With r2SCAN+rVV10, we obtain for TiNb2Te2Se4 in Cm a DOS at the Fermi level of 0.38 per eV per atom.
Calculations on the (100) surface of CuMg2GaS4 in Pmn21 with r²SCAN yield a surface energy of 0.57 J m⁻².
With r²SCAN, we obtain for Cs2HfW3O12 in C2 an E_hull of 0.0 meV per atom, an E_coh of 6.30 eV per atom, a ρ of 6.87 g/cm³ and a formation energy E_f calculated with spin–orbit coupling (SOC) of -2.642 eV per atom.
With r²SCAN, we obtain for monoclinic FePd8Pt2 in #12 a (ρλ)_max (worst transport axis) of 11.8 ×10⁻¹⁶ Ω m² and a current spin polarization of 37 %.
With OFR2, we obtain for Nb4Co6SiGe in P-3m1 (1 + 1 superlattice) a calculated energy gap of 0.00 eV.
Calculations on PaO2Cl in Cmcm with r2SCAN+rVV10 yield an average QTAIM charge of Pa of 2.99 e, an average QTAIM charge of O of -1.17 e and an average QTAIM charge of Cl of -0.65 e.
With r²SCAN, we obtain for Zr6Ir7Al16 in Fm-3m a highest lattice vibrational frequency of 414 cm-1, a mean vibrational frequency of 224 cm-1, a Debye temp. (from avg. phonon frequency) of 430 K, a maximum phonon gap width Δω_max of 20 cm-1, a zero-point energy of 41.7 meV per atom and a constant-volume specific heat capacity at 298 K of 0.278 J/g·K.
With r²SCAN, we obtain for Ag6Ga8Sn in R-3 an average QTAIM charge of Ag of -0.15 e, an average QTAIM charge of Ga of 0.07 e and an average QTAIM charge of Sn of 0.30 e.
Calculations on orthorhombic NbVCo in #74 with r²SCAN yield an absorptive part of the interband relative permittivity at 0.5 eV of 95, an absorptive part of the interband relative permittivity at 0.75 eV of 59, an absorptive part of the interband relative permittivity at 1 eV of 47, an absorptive part of the interband relative permittivity at 1.25 eV of 44, an absorptive part of the interband relative permittivity at 1.5 eV of 40 and an absorptive part of the interband relative permittivity at 2 eV of 33.
Calculations on tetragonal Cu2ZrSb2O4Se2 in #139 with r²SCAN yield an absorptive part of the interband relative permittivity at 0.5 eV of 0.03, an absorptive part of the interband relative permittivity at 0.75 eV of 1.3, an absorptive part of the interband relative permittivity at 1 eV of 2.4, an absorptive part of the interband relative permittivity at 1.25 eV of 16, an absorptive part of the interband relative permittivity at 1.5 eV of 9.3 and an absorptive part of the interband relative permittivity at 2 eV of 11.
With r²SCAN, we obtain for tetragonal Ba2ScHO3 in #107 (at 600 K) a frequency at 50% cumulative lattice thermal conductivity for 100 nm grains of 60 cm-1 and a frequency at 90% cumulative lattice thermal conductivity for 100 nm grains of 350 cm-1.
Calculations on orthorhombic Sc3BiSb2 in #71 with HSE yield a calculated energy gap of 0.00 eV.